Computed values

When Si at the Al position (Si_Al) in AgMg2AlTe4 [I-42m, tetragonal] is calculated with r2SCAN+rVV10 with HSE06 band edges, the photoluminescence linewidth at 300 K for recombination of a valence-band hole with the defect in charge state 0 is 0.31 eV.
When C6H6N2O [P2_1/c, monoclinic] is calculated with r2SCAN+rVV10, the EFG Vzz (O) is -13.7 ×10²¹ V/m², the asymmetry parameter of the electric field gradient at O is 0.53, the magnitude of CQ(O) is 8.46 MHz and the highest O NQR frequency is 2.42 MHz.
We ran r²SCAN on ZrPt2Zn2 [I4/mmm, tetragonal] and found that its mean atomic volume is 17 Å^3/atom.
We ran r2SCAN+rVV10 on a substitutionally disordered alloy of Cr0.125Cd0.875Se [P6_3mc, hexagonal] and found that its ΔE_mix is 21.3 meV atom⁻¹, its enthalpic interaction parameter is 0.390 eV per shared site, its net spin magnetic moment per atom is 0.25 μ_B/atom, its mass density is 5.50 g/cm3 and its volume in excess of the Vegard's law prediction is -0.1 %.
When Na3Al2As3 [Cmcm] is calculated with r²SCAN, the energy above hull (E_hull) is 0.0 meV atom⁻¹, the cohesive energy (E_coh) is 3.03 eV per atom and the mass density is 3.09 g/cm3.
When CuGa2Si2 [Cmcm, orthorhombic] is calculated with r²SCAN, the mean atomic volume is 18 Å^3/atom.
When Li3DyBi2S6 [C2/m, monoclinic] is calculated with r²SCAN, the effective electron mass at 2° to the a direction is 0.34 m_0, the electron effective mass along b is 0.38 m_0 and the conduction-band effective mass at 2° from the normal to the (001) plane is 4.6 m_0.
We ran r2SCAN+rVV10 on La4IrNSe2 [P2/m, monoclinic] and found that its nearest-neighbour La–N distance is 2.55 angstrom, its nearest-neighbour La–Ir distance is 2.72 angstrom and its nearest-neighbour La–Se distance is 3.06 angstrom.
We ran r2SCAN+U on NaU(SO4)2·H2O [P3_221, trigonal] (remark: has imaginary modes; without LO-TO splitting) and found that its highest Γ-point phonon frequency is 3778 1/cm.
We ran r²SCAN on NbPd2Au [Pmmn, orthorhombic] and found that its ρλ along the worst axis is 27.7 ×10⁻¹⁶ Ω m².
We ran HSE on SnB2O3F2 [P31m, trigonal] and found that its theoretical min. direct gap is 6.020 eV and its hole effective mass (harmonic mean over directions) is 1.494 m_0.
We ran the RPA on formation and cohesion (on r2SCAN's orbitals) on sinoite (disilicon dinitride oxide) and found that its E_f (RPA) is -1.77 eV per atom and its atomisation energy per atom within the random phase approximation (RPA) is 5.96 eV per atom. Experimentally, it has a formation enthalpy of -887.5 kJ/mol (sinoite, 298.15 K).
We ran r2SCAN + SOC on electron carriers in C4H6ClLiO6 [P-1, triclinic] (remark: The electrons are so heavy that they may hop rather than move in bands, which the calculation assumes) and found that its maximum power factor per unit relaxation time (PF/τ) at 300 K is 8.1 ×10¹⁰ W/(m K² s), its maximum power factor per unit relaxation time (PF/τ) at 600 K is 11 ×10¹⁰ W/(m K² s) and its maximum power factor per unit relaxation time (PF/τ) at 900 K is 11 ×10¹⁰ W/(m K² s).
We ran r²SCAN on Nb2AuN [Cmcm, orthorhombic] and found that its reflectance at 450 nm is 53 %, its reflectance at 550 nm is 58 %, its reflectance at 633 nm is 59 % and its reflectance at 650 nm is 59 %.
We ran GGA-PBEsol on CdGeTeO6 [P312, trigonal] and found that its me* is 0.25 m_0.
When amorphous GeSiSbTe (atomic ratio Ge:Si:Sb:Te = 47:13:9:31) is calculated with r2SCAN+rVV10 (remark: a learned potential made the glass), the ρ is 5.14 g/cm3.
We ran r²SCAN on Pd4Au3 [Immm, orthorhombic] and found that its real relative permittivity (n² − k²) at 633 nm is -9.4 and its optical dielectric constant (imaginary part, 633 nm) is 17.
When FeSbS [P21/c] is calculated with r²SCAN, the bulk modulus is 128 GPa.
We ran r²SCAN on Zr6FePt2 [Amm2, orthorhombic] and found that its bulk modulus is 134 GPa.
When Sc4Ti4SiGe3 [I4mm, tetragonal] is calculated with WC (remark: doubtful: it includes the strain energy of another functional's geometry), the ΔHf is -0.8 eV per atom.
We ran r²SCAN on KBaP [F-43m, cubic] and found that its a is 7.639 angstrom, its mass density is 3.090 g/cm3, its avg. NN distance rNN is 3.308 angstrom and its average nearest-neighbor distance around P (CN = 8) is 3.308 angstrom.
We ran r²SCAN on La on Hf's site next to Mg on Hf's site in HfZrO4 [Pc] (an ordered alloy) and found that its metastable ε(-/2-) − Ev is 0.98 eV and its metastable ε(2-/3-) − Ev is 0.80 eV.
When BaY2Si2O7F2 [P-1, triclinic] (absolute temperature 600 K) is calculated with r²SCAN, the median mean free path of heat carriers is 16 nm, the median speed of heat-carrying phonons is 3.1 km/s and the thermal-conductivity-weighted median phonon lifetime is 5.1 ps.
We ran r²SCAN on Ba2BiI [R-3m, rhombohedral] and found that its ΘD (elastic) is 137.3 K.